DFT results

[r²SCAN+rVV10 with HSE06 band edges] InPO4(001)/K2SiF6(110): valence offset (film less substrate) = 3.24 eV, conduction offset (film less substrate) = -2.43 eV